Calculated properties

With r2SCAN with HSE06 band edges, we obtain for N substituting for O in ScY3O6 (Cmc21, no. 36) (site 4a at 0 0.48 0.83, in the growth that favours it most) a formation energy at the VBM for charge state +3 of -1.16 eV, a formation energy at the VBM for charge state +2 of -0.59 eV, a formation energy at the VBM for charge state 0 of 1.87 eV and a formation energy at the VBM for charge state -1 of 3.96 eV. With optB88-vdW, we obtain for Fe5Ta4Ti (P4/mmm, no. 123) a magnetic moment per atom of 0.35 μB/atom. Calculations on ZnPt3Y2Si4 (P-4m2, no. 115) with DFT-r2SCAN yield a nearest-neighbour bond length d(Pt–Si) of 2.38 Å, a nearest-neighbour bond length d(Zn–Si) of 2.50 Å and a nearest-neighbour bond length d(Y–Si) of 3.11 Å. Calculations on PtGd2 (Pnma, no. 62) with DFT-r2SCAN yield an abs(m_spin) on Gd (SOC) of 7.15 Bohr magnetons and a total spin magnetic moment with spin-orbit coupling of 15.20 μB per formula unit. Calculations on CrDyB4 (Pbam, no. 55) with DFT-r2SCAN yield a closest B–B contact distance of 1.72 Å, a nearest-neighbour bond length d(Cr–B) of 2.27 Å and a nearest-neighbour bond length d(Dy–B) of 2.62 Å. With DFT-r2SCAN, we obtain for Sr2RuIrO6 (R-3) a computed minimum direct band gap of 0.28 eV and a computed band gap with SOC of 0.00 eV. With DFT-r2SCAN, we obtain for Sc2CoPdC (P4/mmm) an absolute value of the nuclear quadrupole coupling constant of cobalt of 89.4 MHz, a maximum cobalt nuclear quadrupole resonance (NQR) frequency of 19.2 MHz, a principal EFG component Vzz at the Pd site of 4.25 ×10²¹ V/m², an EFG asymmetry parameter η at the Pd site of 0.00, an absolute value of the nuclear quadrupole coupling constant of palladium of 67.8 MHz and a maximum palladium nuclear quadrupole resonance (NQR) frequency of 20.3 MHz. Calculations on VTi5C3 (C2/m, no. 12) with DFT-r2SCAN yield a rigidity modulus of 120 GPa and an elastic modulus (E) of 301 GPa. With DFT-HSE06, we obtain for a (110)-oriented surface of Cu3PSe3S (Cm, no. 8) (a half-occupied layer of Cu termination above Se, Cu and S, from the bulk band edges) a surface electron affinity χ of 3.94 eV. Calculations on Os (0001) deposited on OsO2 (110) with r2SCAN+rVV10 yield an interfacial cleavage energy of 2.52 J/m2, an effective work of adhesion min(W_sep, 2γ_metal) of 2.52 J/m2, a Young's contact angle of 108 degrees and an interlayer distance at the interface of 1.75 Å. With r2SCAN+rVV10, we obtain for SnICl (Pca21, no. 29) a D_calc of 4.78 g/cc, an energy relative to the most stable decomposition products of 24 meV/atom and an E_coh per atom of 2.94 eV atom⁻¹. Calculations on Cr2RbF7 (P2/m, no. 10) with r2SCAN+U yield an effective electron mass in the b direction of 0.63 m₀ and a conduction-band effective mass along a of 14 m₀. With DFT-r2SCAN, we obtain for AlPt2CaSr (Imm2, no. 44) a volume per atom of 22.6 Å^3/atom. Calculations on GaSc2Ge (P21/m, no. 11) with DFT-r2SCAN yield an ε′(633 nm) of 7.5 and an absorptive part ε2 of the complex permittivity for 633 nm light of 12. Calculations on tetragonal SiS2 (I-42d, no. 122) with DFT-r2SCAN yield a magnetic moment per atom of 0.00 μB/atom. With PBEsol+DMFT, we obtain for CoCrSb (Pnma) a computed band gap of 0.00 eV.